- KAuTe (P63/mmc): DFT-PBE unit cell volume (6 atoms) 197.2 Å³
- triclinic NiVO(OH)₄·H₂O (P1): r2SCAN+U+rVV10 unit cell volume (Z = 1) 101.2 Å³
- tetragonal Se₂Sn (P4₂/mnm): DFT-PBEsol unit cell volume (6 atoms) 164.5 Å³
- tetragonal O₆RuSnSr₂ (P4/mmm): DFT-PBEsol unit cell volume 126.7 Å³, number of atoms in the cell 10
- orthorhombic S₄Sc₂Yb (Pnma): DFT-HSE06 unit cell volume (28 atoms) 583.2 Å³
- rhombohedral O₆PbSnTi₂ (R32): CHGNet 0.3.0 (machine-learned potential) unit cell volume (hexagonal axes) 370.7 Å³, number of atoms in the cell 30
- orthorhombic Ag₃Au (Cmmm): AM05 unit cell volume 133.4 Å³, number of formula units Z 2, volume per atom 16.68 Å³
- Na6PdF12 (P-1): DFT-r2SCAN unit cell volume 254.4 Å³, number of formula units Z 1
- orthorhombic Cu₃O₄Sr (Cmmm): DFT-r2SCAN unit cell volume (16 atoms) 212.5 Å³
- orthorhombic CaO₄Sn₂ (Imma): DFT-r2SCAN unit cell volume 430.6 Å³, number of formula units Z 4, volume per atom 15.38 Å³
- CsPCl6 (R-3): r2SCAN+rVV10 unit cell volume (hexagonal axes) 630.7 Å³, number of atoms in the cell 24
- trigonal Ba₂SrTe₃ (P3̄m1): DFT-PBEsol unit cell volume 239.4 Å³, number of formula units Z 1